According to VASP (PBEsol with hybrid band edges), 1200 °C-grown Si with 10^20.3/cm³ Ga doping (remark: in holes, at the solubility limit) has a log10 of the doping limit per cm³ of 20.04.
According to r2SCAN, from the optical spectrum, Ni4 P16 W1 (space group C2/c) (wavelength: 633, thickness: 10) has a plasma energy of the free electrons of 1.90 eV.
According to r2SCAN meta-GGA, ScBeC (space group P-6m2) has a volume of 10.2 Å³/atom.
At the r2SCAN+rVV10 level, strontium iodide (space group C2/m) shows an energy above competing phases of 48 meV/atom.